DFT results

When monoclinic Pb2Fe5O10 (space group C2/m) is calculated with DFT (r2SCAN) (remark: the magnetic order is undecided), the net magnetic moment is 4.73 μB/formula unit. When rhombohedral K2AuSb (space group R3m) is calculated with r²SCAN+rVV10, the net magnetic moment is 0.00 μB/formula unit. When isoferroplatinum (Pt3Fe) is calculated with DFT (r2SCAN) (remark: not the ground state), the net magnetic moment is 4.76 μB/formula unit. When Tl3Bi2PuTe6 (space group C2/m) is calculated with r²SCAN+rVV10, the net magnetic moment is 0.00 μB/formula unit. We ran PBE+U on rhombohedral Eu4Fe3B6 (space group R-3m) (remark: another spin order may be lower) and found that its net magnetic moment is 22.55 μB/formula unit. We ran hybrid DFT (HSE06) on rhombohedral Li5MgPbBi (space group R3m) and found that its net magnetic moment is 0.00 μB/formula unit. We ran r²SCAN+rVV10 on tetragonal ZnInTe (space group P-4m2) and found that its net magnetic moment is 0.00 μB/formula unit. We ran DFT (r2SCAN) on Cu2ZnSnSe3S (space group P1) and found that its net magnetic moment is 0.00 μB/formula unit.